{"formula": "CaEuPdPtGe6", "sg": "No. 38", "xc": "PET-OMat-S (machine-learned potential)", "unit cell volume (20 atoms) [Å³]": 410.1, "volume per atom [Å³]": 20.50}
{"formula": "zinc blende CdSe", "sg": "No. 216", "xc": "DFT (PBE)", "cell volume [Å³]": 238.0, "number of formula units Z": 4}